GeNbS4 in Pm
functional: DFT (r2SCAN)
unit cell volume: 281.5 Å³
number of atoms in the cell: 12

Ca4MgIr2ICl in No. 140
functional: DFT (r2SCAN)
cell volume V (Z = 4): 922.3 Å³

Au5AlSn2 in No. 12
functional: DFT (r2SCAN)
unit cell volume: 327.0 Å³
number of atoms in the cell: 16
volume per atom: 20.44 Å³

Ir3Ru in No. 44
functional: PET-OMAD-S (machine-learned potential)
volume of the conventional unit cell: 110.7 Å³
number of formula units Z: 2